Ba2CaCuSb2F14 (space group No. 15) | HSE06 | max abs(m) in Cu atomic spheres: 0.81 μB
Ba4Co6F19 (barium cobalt fluoride) (space group No. 5) | HSE06 | max abs(m) in Co atomic spheres: 2.64 μB
nickel(II) hexafluorosilicate (NiSiF6) (space group No. 148) | HSE06 | max abs(m) in Ni atomic spheres: 1.79 μB
C18H10Cl8CuF4N2S2 (space group No. 2) | HSE06 | max abs(m) in Cu atomic spheres: 0.66 μB
InCrF3 (indium chromium fluoride) (space group No. 2) | HSE06 | max abs(m) in Cr atomic spheres: 2.89 μB
K2Pa(PO4)2 (space group No. 147) | HSE06 | max abs(m) in Pa atomic spheres: 0.82 μB
Ag2PbMnF8 (space group P2/m) | HSE06 | max abs(m) in Mn atomic spheres: 2.58 μB
NaTlFeCl5 (sodium thallium iron chloride) (space group No. 15) | HSE06 | max abs(m) in Fe atomic spheres: 3.94 μB | max abs(m) in Cl atomic spheres: 0.15 μB
Pa2O4F (space group No. 166) | HSE06 | max abs(m) in Pa atomic spheres: 0.41 μB
CsYbS2 (space group R-3m) | HSE06 | max abs(m) in Yb atomic spheres: 0.97 μB
(CH3NH3)2KRuBr6 (space group No. 164) | HSE06 | max abs(m) in Ru atomic spheres: 0.83 μB
YPd2F8 (yttrium palladium fluoride) (space group No. 12) | HSE06 | max abs(m) in Pd atomic spheres: 0.31 μB